First-principles data

* CsSr2PaS5 (Immm): r²SCAN+rVV10 splitting of the top two valence bands 0.33 eV
* FrLiMoO4 (F-43m): r²SCAN+U splitting of the top two valence bands 0.00 eV
* CsLaZn2Br8 (R-3): r²SCAN+rVV10 splitting of the top two valence bands 0.00 eV
* K6Si2OS6 (P21/c): r²SCAN+rVV10 splitting of the top two valence bands 0.00 eV